First-principles data

According to DFT-LDA, BaMn₂OP₂ in No. 123 has a total spin moment of 0.00 μB/formula unit. At the r2SCAN meta-GGA level, Nb₆TaV in No. 65 shows a magnetic moment of 0.00 μB per formula unit. At the HISS level, Br₅Cs₂Mo in No. 123 (remark: not the ground state) shows a magnetic moment of 3.00 μB per formula unit. At the r2SCAN meta-GGA level, Ga₂Ni₃Zr in No. 164 shows a total magnetic moment of 0.00 μB per formula unit.